{"compound": "Sr2Pb3", "space_group": "P4/mbm", "method": "r2SCAN", "cell volume V [Å³]": 349.2, "number of atoms in the cell": 10}
{"compound": "V₂TiNaO₆", "space_group": "Cm", "method": "PBEsol", "cell volume V [Å³]": 238.4, "number of formula units Z": 2}
{"compound": "AlRu₄Ta₃", "space_group": "Cmmm", "method": "SOGGA", "cell volume V (Z = 2) [Å³]": 236.5}
{"compound": "Ag4MoO4", "space_group": "F-43m", "method": "r2SCAN", "cell volume V [Å³]": 704.2, "number of atoms in the cell": 36}